First-principles data

formula & space group & functional & result \\
\hline
ordered Sn$_{0.5}$Ge$_{0.5}$O$_{2}$ & I4$_{1}$md & optB88-vdW & unit-cell volume 266.1 Å³; number of atoms in the cell 24 \\
MoW$_{3}$S$_{5}$Se$_{3}$ & Cm & PBE+D3(BJ) & unit-cell volume 439.2 Å³; number of formula units Z 2; volume per atom 18.30 Å³ \\
Bi5Fe2O12 & C2/m & r²SCAN+U & conventional cell volume 517.9 Å³; number of formula units Z 2; volume per atom 13.63 Å³ \\
LiN & Immm & r²SCAN+rVV10 & unit cell volume 71.20 Å³; number of formula units Z 4; volume per atom 8.900 Å³ \\
ZrSn3SSe7 & P3m1 & rVV10 & unit cell volume (Z = 1) 316.5 Å³ \\
GeCSi$_{6}$ & R3 & r²SCAN & unit cell volume (hexagonal axes, 24 atoms) 385.7 Å³ \\
MnFePb2 & P4/mmm & GGA-PBEsol & unit-cell volume (Z = 1) 77.68 Å³ \\
ordered BSe$_{0.25}$S$_{0.75}$ & R3m & r²SCAN+rVV10 & unit cell volume (hexagonal axes) 344.2 Å³; number of atoms in the cell 24 \\